{"compound": "triclinic Zr2Si2Te3Se4", "space_group": "#2", "method": "HSE06", "calculated Eg [eV]": 0.6}